DFT results

Q: What does r2SCAN+rVV10 give for CoAuSn2 in P-3m1?
A: The ρ_calc is 10.73 g cm⁻³, the formation energy ΔE_cp relative to the most competing phases is 22 meV per atom, the energy of cohesion is 3.99 eV atom⁻¹ and the electronic DOS g(E_F) is 0.47 per eV per atom.

Task: estimate the hybrid DFT (HSE06) result for a film, in (11-20) orientation, of Mg2PbS3 (about 8 Å thick (on the ordered crystal's own axes), with Sn for the outermost Pb).
Answer: conduction band minimum below the vacuum level 3.20 eV

Task: estimate the DFT (r2SCAN) result for Ti4CuAlC2 in P-6m2.
Answer: free-carrier plasma frequency 3.35 eV, r.m.s. Fermi speed 3.32 ×10⁵ m/s, λ × ρ_0 16.1 ×10⁻¹⁶ Ω m², minimum plasma frequency 2.12 eV, plasma frequency along the direction where it is highest 3.82 eV and ρλ product along the best axis 12.9 ×10⁻¹⁶ Ω m²

Task: estimate the r2SCAN-L result for PuGe3 in P4/mmm (remark: doubtful: it includes the strain energy of another functional's geometry).
Answer: ΔE_f -0.42 eV atom⁻¹